With the RPA on the volume (on r2SCAN's orbitals), we obtain for trigonal K₂LiIrH₆ (P3̄m1) a volume by the RPA of 13.59 Å³ per atom.